We ran r²SCAN+U on AgBiCuF6 (C2/c) and found that its sizes of spin moments (with spin-orbit coupling, Cu) is 0.79 μB.
We ran r2SCAN on CrRuPt2 (P4/mmm) and found that its sizes of spin moments (with spin-orbit coupling, Cr) is 2.80 μB, its sizes of spin moments (with spin-orbit coupling, Ru) is 0.90 μB and its net spin moment (with spin-orbit coupling) is 1.65 μB per formula unit.
When Au2NiPd6 (Fmmm) is calculated with r2SCAN, the sizes of spin moments (with spin-orbit coupling, Ni) is 1.26 μB, the sizes of spin moments (with spin-orbit coupling, Pd) is 0.16 μB and the net spin moment (with spin-orbit coupling) is 2.19 μB per formula unit.
We ran r2SCAN on Li4PdSbO6 (C2) and found that its sizes of spin moments (with spin-orbit coupling, Pd) is 0.55 μB.
When FeMoO6Ta (P4_2nm) is calculated with r²SCAN+U, the sizes of spin moments (with spin-orbit coupling, Fe) is 3.39 μB and the sizes of spin moments (with spin-orbit coupling, Mo) is 0.57 μB.
When ZrMnIr (Imma) is calculated with r2SCAN, the sizes of spin moments (with spin-orbit coupling, Mn) is 3.16 μB.
We ran r2SCAN on TiCoIrAl (F-43m) and found that its sizes of spin moments (with spin-orbit coupling, Co) is 1.42 μB.
We ran r²SCAN+rVV10 on Na2PaS6U2 (C2/m) and found that its sizes of spin moments (with spin-orbit coupling, Pa) is 0.90 μB, its sizes of spin moments (with spin-orbit coupling, U) is 2.31 μB and its net spin moment (with spin-orbit coupling) is 6.72 μB per formula unit.
When Fe3S4Tl2 (Ibam) is calculated with r2SCAN, the sizes of spin moments (with spin-orbit coupling, Fe) is 3.19 μB and the sizes of spin moments (with spin-orbit coupling, S) is 0.11 μB.
When CeEuTe4 (P4mm) is calculated with r²SCAN+rVV10, the sizes of spin moments (with spin-orbit coupling, Ce) is 0.95 μB, the sizes of spin moments (with spin-orbit coupling, Eu) is 6.68 μB and the net spin moment (with spin-orbit coupling) is 7.53 μB per formula unit.
We ran r²SCAN+rVV10 on MgMnRbTe3 (P2_1/m) and found that its sizes of spin moments (with spin-orbit coupling, Mn) is 4.07 μB.
When RbNpVCl6 (P-31c) is calculated with r²SCAN+U+rVV10, the sizes of spin moments (with spin-orbit coupling, Np) is 3.55 μB and the sizes of spin moments (with spin-orbit coupling, V) is 2.49 μB.
When CoHfInIr (F-43m) is calculated with r2SCAN, the sizes of spin moments (with spin-orbit coupling, Co) is 1.57 μB.
When TaCo2Pd (P4/mmm) is calculated with r2SCAN, the sizes of spin moments (with spin-orbit coupling, Ta) is 0.29 μB, the sizes of spin moments (with spin-orbit coupling, Co) is 0.78 μB and the net spin moment (with spin-orbit coupling) is 0.91 μB per formula unit.
We ran r²SCAN+rVV10 on BaSbSc (I4/mmm) and found that its sizes of spin moments (with spin-orbit coupling, Sc) is 0.49 μB and its net spin moment (with spin-orbit coupling) is 0.88 μB per formula unit.
When Fe2Pd5Pt4 (P2/m) is calculated with r2SCAN, the sizes of spin moments (with spin-orbit coupling, Fe) is 3.35 μB, the sizes of spin moments (with spin-orbit coupling, Pd) is 0.22 μB, the sizes of spin moments (with spin-orbit coupling, Pt) is 0.37 μB and the net spin moment (with spin-orbit coupling) is 9.10 μB per formula unit.
When HfMnS3Tl (Cmcm) is calculated with r2SCAN, the sizes of spin moments (with spin-orbit coupling, Mn) is 3.70 μB and the sizes of spin moments (with spin-orbit coupling, Hf) is 0.18 μB.
We ran r2SCAN on K5Np3O12 (P-62m) and found that its sizes of spin moments (with spin-orbit coupling, Np) is 0.52 μB and its net spin moment (with spin-orbit coupling) is 1.78 μB per formula unit.
We ran r²SCAN+U on MnO6Sr2Ta (C2/m) and found that its sizes of spin moments (with spin-orbit coupling, Mn) is 3.31 μB.
We ran r2SCAN on HfCr4Al (F-43m) and found that its sizes of spin moments (with spin-orbit coupling, Cr) is 2.46 μB.
When Pu2Se3Th (C2/m) is calculated with r²SCAN+rVV10, the sizes of spin moments (with spin-orbit coupling, Pu) is 4.83 μB.
We ran r²SCAN+U on Al2PuCmO6 (Cm) and found that its sizes of spin moments (with spin-orbit coupling, Pu) is 4.31 μB, its sizes of spin moments (with spin-orbit coupling, Cm) is 6.27 μB and its net spin moment (with spin-orbit coupling) is 1.98 μB per formula unit.
When MnAu4 (I4/mmm) is calculated with r2SCAN, the sizes of spin moments (with spin-orbit coupling, Mn) is 4.14 μB.
We ran r2SCAN on Am3BrO4 (Cmcm) and found that its sizes of spin moments (with spin-orbit coupling, Am) is 5.14 μB and its net spin moment (with spin-orbit coupling) is 17.54 μB per formula unit.
We ran r2SCAN on AgAuHfTi (P4mm) and found that its sizes of spin moments (with spin-orbit coupling, Ti) is 0.73 μB.
We ran r²SCAN+U on I8PuSn2Tl (P2/m) and found that its sizes of spin moments (with spin-orbit coupling, Pu) is 4.76 μB and its net spin moment (with spin-orbit coupling) is 4.86 μB per formula unit.
When Cl6KMoTl (P-31c) is calculated with r²SCAN+U+rVV10, the sizes of spin moments (with spin-orbit coupling, Mo) is 1.45 μB.
We ran r²SCAN+U+rVV10 on AgBr6MnPb (P312) and found that its sizes of spin moments (with spin-orbit coupling, Ag) is 0.13 μB, its sizes of spin moments (with spin-orbit coupling, Mn) is 4.52 μB and its net spin moment (with spin-orbit coupling) is 4.42 μB per formula unit.
When TlBaCrCl6 (P-31c) is calculated with r²SCAN+U+rVV10, the sizes of spin moments (with spin-orbit coupling, Cr) is 2.75 μB and the net spin moment (with spin-orbit coupling) is 3.00 μB per formula unit.
We ran r²SCAN+rVV10 on MnTe6Ti2 (C2/m) and found that its sizes of spin moments (with spin-orbit coupling, Mn) is 3.67 μB, its sizes of spin moments (with spin-orbit coupling, Ti) is 0.18 μB and its net spin moment (with spin-orbit coupling) is 3.53 μB per formula unit.
When Cs2Cu2NbTe4 (C222) is calculated with r²SCAN+rVV10, the sizes of spin moments (with spin-orbit coupling, Nb) is 0.59 μB.
We ran r²SCAN+rVV10 on Cl8InK2Pu (P2/m) and found that its sizes of spin moments (with spin-orbit coupling, Pu) is 4.52 μB and its net spin moment (with spin-orbit coupling) is 4.85 μB per formula unit.